Computed values

[DFT (r2SCAN)] double perovskite MoFeCa2O6 (010) surface: specific surface energy = 1.0 J m-2
[r2SCAN+rVV10] ErNaCl4 (110) surface [P2/c, #13], top layer Cl, then Cl: specific surface energy = 0.3 J m-2
[DFT (r2SCAN)] Sn2RhCa (021) surface [Cmcm, #63]: specific surface energy = 0.8 J m-2
[DFT (r2SCAN)] Pt2In3 [P-3m1], (11-20) surface: specific surface energy = 0.9 J m-2
[DFT (r2SCAN)] NiCd21Se22 (01-1) surface [P-1, #2], NM calculation (remark: perhaps lowered by a distortion): specific surface energy = 0.4 J m-2
[DFT (LDA)] Ir3Ru (110) surface [P4/mmm, #123], 9.5 Å slab (remark: doubtful: it includes the strain energy of another functional's geometry): specific surface energy = 3.5 J m-2
[DFT (r2SCAN)] BaSiP2O8 (001) surface [C2/m, #12], top layer half a plane of Ba, then O: specific surface energy = 0.9 J m-2
[DFT (r2SCAN)] Au3Os5W12Ta12 (100) surface [Im-3, #204]: specific surface energy = 3.0 J m-2
[DFT (r2SCAN)] RuTa2Sc (010) surface [Immm, #71], 9.0 Å slab: specific surface energy = 2.2 J m-2
[DFT (PBEsol)] AlIn2Sr2 (001) surface [C2/m, #12], 10.5 Å slab: specific surface energy = 0.7 J m-2
[DFT (r2SCAN)] SnLaSrSbO7 (010) surface [Imma, #74]: specific surface energy = 1.4 J m-2
[HSEsol] Zr4WZn3 [P4/mmm], (110) surface, 9.5 Å film (remark: doubtful: it includes the strain energy of another functional's geometry): specific surface energy = 2.1 J m-2
[r2SCAN+D3(BJ)] Ca2Cu3Ga [P63/mmc], (10-10) surface, 4.6 Å film (remark: doubtful: it includes the strain energy of another functional's geometry): specific surface energy = 1.0 J m-2
[r2SCAN+rVV10] TaAg3S4 (100) surface [Pnma, #62]: specific surface energy = 0.2 J m-2
[DFT (r2SCAN)] Pt3NiSi4 (210) surface [Pmn21, #31], NM calculation: specific surface energy = 1.3 J m-2
[DFT (r2SCAN)] Rh2CoFe4Mn (201) surface [P4/nmm, #129]: specific surface energy = 2.4 J m-2
[DFT (PBEsol)] Be4Ru (150) surface [Cmcm, #63]: specific surface energy = 2.3 J m-2
[r2SCAN+rVV10] half-Heusler OsHfTe (331) surface: specific surface energy = 1.8 J m-2
[DFT (r2SCAN)] V5Te8 (31-2) surface [C2/m, #12]: specific surface energy = 0.5 J m-2
[DFT (r2SCAN)] CaNi4P2 [P42/mnm], (201) surface, no spin: specific surface energy = 1.5 J m-2
[DFT (r2SCAN)] Ca3Mg4In4 [Immm], (001) surface: specific surface energy = 0.8 J m-2
[DFT (r2SCAN)] Tm2InSi2 [P4/mbm], (201) surface: specific surface energy = 1.1 J m-2
[DFT (r2SCAN)] Cd3ZnS4 [I-42m], (110) surface: specific surface energy = 0.5 J m-2
[DFT (r2SCAN)] InSc6S4 (001) surface [Cmcm, #63], top layer half a plane of Sc, then S: specific surface energy = 1.1 J m-2
[DFT (r2SCAN)] ordered AuIn0.5Al0.5 (100) surface [P21/m, #11]: specific surface energy = 0.7 J m-2
[r2SCAN+rVV10] FeCd3Hg8Te12 (111) surface [P1, #1] (remark: may be polar): specific surface energy = 0.4 J m-2
[DFT (r2SCAN)] AlLaTeO6 (10-10) surface [P-31c, #163]: specific surface energy = 1.2 J m-2
[DFT (r2SCAN)] SrBe3O4 [P-62c], (0001) surface: specific surface energy = 1.0 J m-2
[r2SCAN+rVV10] CuZnO3H3Cl (001) surface [P21/m, #11], top layer Cl, then 3 H: specific surface energy = 0.3 J m-2
[DFT (r2SCAN)] Ga2Nd2SrO7 (111) surface [P42/mnm, #136]: specific surface energy = 1.3 J m-2
[rVV10] NiTiGe (010) surface [Pnma, #62], 7.4 Å slab (remark: doubtful: it includes the strain energy of another functional's geometry): specific surface energy = 2.2 J m-2
[DFT (r2SCAN)] D023-Ga3Zr (114) surface [I4/mmm, #139], top layer Ga3Zr, then Ga3Zr: specific surface energy = 1.1 J m-2